Mg₂FeO₄ in Cmmm, orthorhombic | r2SCAN+U | vibrational entropy (50 K) 2.1 J/(mol K) | vibrational entropy (100 K) 11.9 J/(mol K) | vibrational entropy (200 K) 50.4 J/(mol K) | vibrational entropy (298 K) 93.1 J/(mol K) | vibrational entropy (600 K) 193.9 J/(mol K) | vibrational entropy (1000 K) 277.9 J/(mol K)
Ba₂IrAuZn₆ in Fm3̄m, cubic | r²SCAN | energy above hull 57 meV/atom | cohesive energy 2.70 eV/atom | states at Fermi level 0.33 per eV per atom | unenhanced Sommerfeld coefficient 7.7 mJ/(mol K²) | density 7.42 g/cm³ | formation energy with spin-orbit coupling -0.361 eV/atom